## orthorhombic ZrNb3C2N2 (No. 47)
r²SCAN results
volume of the unit cell (Z = 1): 90.61 Å³

## cubic LiF (lithium fluoride) (No. 225)
PBE results
volume of the unit cell (Z = 4): 66.58 Å³

## Ta3NbCo2Si4 (C2)
PET-OMat-S (machine-learned potential) results
conventional cell volume: 283.0 Å³
number of formula units Z: 2
volume per atom: 14.15 Å³

## monoclinic Na2LiCo3O6 (No. 12)
PET-OMAD-S (machine-learned potential) results
volume of the conventional unit cell (Z = 2): 213.2 Å³

## orthorhombic Hf2ZnO (No. 63)
SevenNet-l3i5 (machine-learned potential) results
remark: doubtful: it relaxed to a cell whose proportions differ from the given one's by over 8%
unit cell volume: 245.5 Å³
number of formula units Z: 4

## trigonal Ba4Ca8H21F3 (No. 150)
r²SCAN results
cell volume (Z = 1): 519.5 Å³

## cubic CoNiGa2 (No. 225)
r²SCAN results
unit cell volume: 191.0 Å³
number of formula units Z: 4
volume per atom: 11.94 Å³

## tetragonal Fe5Pt4 (No. 139)
r²SCAN results
unit cell volume: 248.2 Å³
number of atoms in the cell: 18

## tetragonal Rb2TeBr6 (rubidium hexabromotellurate) (No. 87)
r²SCAN results
cell volume (18 atoms): 642.8 Å³

## tetragonal Y2Hf2O5Se2 (No. 139)
r2SCAN+rVV10 results
cell volume (Z = 2): 375.5 Å³

## triclinic Ni2Pd2CuAg (No. 2)
MACE-MPA-0 (machine-learned potential) results
cell volume V (Z = 1): 82.94 Å³

## ZnGe (Cm)
HSE06 results
cell volume V (Z = 4): 161.6 Å³

## monoclinic InGa2AlSb3As (No. 8)
r²SCAN results
unit cell volume (16 atoms): 462.7 Å³
volume per atom: 28.92 Å³

## Sb2Br9 (P-3m1)
r2SCAN+rVV10 results
cell volume (11 atoms): 441.2 Å³
volume per atom: 40.11 Å³

## Ag2InAlS2Se2 (C2)
PBEsol results
cell volume V: 381.1 Å³
number of formula units Z: 2

## tetragonal TaNbMo3 (No. 107)
HSE06 results
unit-cell volume (10 atoms): 162.7 Å³
volume per atom: 16.27 Å³

## tetragonal Y2MgNi2 (No. 127)
PBEsol results
unit-cell volume: 195.3 Å³
number of formula units Z: 2

## monoclinic SrCaSi2N2 (No. 11)
r²SCAN results
cell volume: 201.1 Å³
number of formula units Z: 2

## rhombohedral CaZrN2 (No. 166)
vdW-DF2 results
conventional cell volume (hexagonal axes, 12 atoms): 168.3 Å³

## Sn4PbSi3 (R3m)
BEEF-vdW results
cell volume (hexagonal axes, Z = 3): 755.1 Å³

## monoclinic Ba5Nb2O9(O2) (No. 15)
r²SCAN results
volume of the conventional unit cell: 1167 Å³
number of formula units Z: 4

## tetragonal HfWS5 (No. 107)
PBE results
conventional cell volume: 489.6 Å³
number of atoms in the cell: 14

## rhombohedral RbTi2(PO4)3 (No. 167)
PBE0 results
unit cell volume (hexagonal axes): 1417 Å³
number of formula units Z: 6

## monoclinic Ag3Au6Al (No. 11)
r²SCAN results
unit cell volume (Z = 2): 343.6 Å³

## Ta4NiPd5 (Cmmm)
r²SCAN results
unit-cell volume: 309.7 Å³
number of formula units Z: 2

## tetragonal SrC2 (I4/mmm)
LDA results
unit cell volume: 106.3 Å³
number of formula units Z: 2

## tetragonal PtAl (No. 129)
PET-OMat-S (machine-learned potential) results
volume of the unit cell: 60.92 Å³
number of atoms in the cell: 4

## C40 tantalum disilicide (No. 181)
OFR2 results
unit-cell volume: 129.1 Å³
number of formula units Z: 3

## hexagonal MnSe (manganese selenide) (No. 194)
r²SCAN results
remark: not the ground state; doubtful: it relaxed to a cell whose proportions differ from the given one's by over 8%
volume of the unit cell (Z = 2): 83.02 Å³

## tetragonal InBiNb2O8 (No. 82)
r²SCAN results
conventional cell volume: 298.6 Å³
number of formula units Z: 2

## RbCoNbS3 (P21/m)
r²SCAN results
unit cell volume: 260.5 Å³
number of formula units Z: 2

## orthorhombic Al4GeSiAs4 (No. 31)
HSE06 results
cell volume V (20 atoms): 453.2 Å³